First-principles data

formula  symmetry  case  measured  theory  result
tetragonal MoMnGa  I4mm  -  -  r2SCAN  electrons per atom (filled shells, Ga 4p) 2.4; band centre from the Fermi level (filled shells, Ga 4p) -3.61 eV
rhombohedral Ta₇Mo  R-3m  -  -  r2SCAN  field gradient Vzz (Mo) 0.27 ×10²¹ V/m²; field gradient's asymmetry (Mo) 0.00; quadrupole coupling size (Mo) 0.145 MHz; highest NQR line (Mo) 0.044 MHz
Ca3La3Pd4  Amm2  -  -  r2SCAN  computed band gap 0.0 eV
trigonal NiAl₂  P-3m1  -  -  PBEsol  formation energy -0.3 eV/atom
orthorhombic La₃Co₃Ga  Cmcm  -  -  r2SCAN  volume 22 Å³/atom
scheelite-type CaWO₄  -  [001], [110] shear strain component = +0.75%  unstrained CaWO4 (I41/a): static permittivity 10 (ceramic, microwave frequency, sintered 1150 C)  r2SCAN  static dielectric constant 10
tetragonal MgTiIn₂  P4/mmm  -  -  r2SCAN  reflectance (450 nm) 62 %; reflectance (550 nm) 61 %; reflectance (633 nm) 57 %; reflectance (650 nm) 57 %
cubic Cs₂CdMnCl₆  Fm-3m  -  -  r2SCAN+U+rVV10  electron density of states mass 0.34 m_e; effective density of conduction states at 300 K 5e+18 per cm³; distance to the next conduction band of its spin 1.18 eV; hole mass 0.72 m_e; hole density of states mass 1.6 m_e; effective density of valence states at 300 K 4.9e+19 per cm³